We ran r2SCAN+U on ZnMnO(PO$_4$) (#15) and found that its total magnetic moment per atom is 0.00 Bohr magnetons per atom. We ran PBEsol on wurtzite germanium carbide (1.5 GPa) and found that its lowest Γ-point phonon frequency excluding acoustic modes (imaginary reported as negative) is 149.8 1/cm, its lattice thermal conductivity at 300 K, averaged over x, y and z is 261.0 W/m-K, its lattice thermal conductivity perpendicular to the c axis at 300 K is 265.4 W/m-K, its κ$_L$ along the c axis at 300 K is 252.1 W/m-K and its average lattice thermal conductivity of the isotopically pure crystal at 300 K is 871.3 W/m-K. When CaMg$_3$S$_4$ (#221) is calculated with PBEsol, the calculated density is 2.664 g/cm^3, the mean nearest-neighbour (NN) spacing is 2.659 angstrom, the lattice parameter a is 5.318 angstrom, the mean bond length at the Ca site for 6-fold coordination is 2.659 angstrom and the mean bond length at the Mg site for 6-fold coordination is 2.659 angstrom. When RbKO (#216) is calculated with PBEsol, the electronic dielectric constant is 3.40, the lowest Γ-point optical vibrational wavenumber is 130 1/cm, the highest phonon frequency at Γ with the non-analytical term correction is 314 1/cm and the frequency ω for in-phase motion of potassium and its periodic copies is 122 1/cm.